Calculated properties

formula	space group	functional	result
YGa2	P6/mmm, no. 191	B3LYP	conventional cell volume (3 atoms) 65.07 Å³
YNi2Si2	P4/nmm, no. 129	DFT (r2SCAN)	conventional cell volume 294.2 Å³; number of atoms in the cell 20; volume per atom 14.71 Å³
Au2Sn3Pb	P-4m2	DFT (PBEsol)	conventional cell volume (Z = 1) 152.9 Å³
wurtzite BP	P63mc	PET-OMAD-S (machine-learned potential)	conventional cell volume 46.23 Å³; number of atoms in the cell 4; volume per atom 11.56 Å³
Ni	Fm-3m, no. 225	DFT (PBEsol)	conventional cell volume (4 atoms) 41.52 Å³
LaEu3Po4	Pm-3m, no. 221	DFT (PBEsol)	conventional cell volume (Z = 1) 280.6 Å³
WRu2Zn	Fm-3m	AM05	conventional cell volume (Z = 4) 219.4 Å³
Cd2OSe	P4/nmm, no. 129	MS1	conventional cell volume (Z = 2) 154.2 Å³; volume per atom 19.28 Å³
YPd3Au2	Cmmm, no. 65	r2SCAN+SOC	conventional cell volume 223.4 Å³; number of atoms in the cell 12
Ta3NiAl2C	Fd-3m, no. 227	DFT (PBE)	conventional cell volume 1580 Å³; number of atoms in the cell 112
AgVO3	Cmmm, no. 65	DFT (PBE)	conventional cell volume (Z = 8) 2314 Å³; volume per atom 57.85 Å³
zinc-blende ZnSe	F-43m	rSCAN	conventional cell volume (Z = 4) 181.8 Å³
CdSn4Te5	I4/m	DFT (r2SCAN)	conventional cell volume (Z = 2) 628.3 Å³; volume per atom 31.42 Å³
WNiP	P-62m, no. 189	DFT (r2SCAN)	conventional cell volume (Z = 3) 109.4 Å³; volume per atom 12.16 Å³
BaPb2Bi2	P-3m1, no. 164	DFT (PBE)	conventional cell volume 208.7 Å³; number of formula units Z 1; volume per atom 41.73 Å³
Ba4PtAu	C2/m, no. 12	hybrid DFT (HSE06)	conventional cell volume (12 atoms) 586.1 Å³; volume per atom 48.84 Å³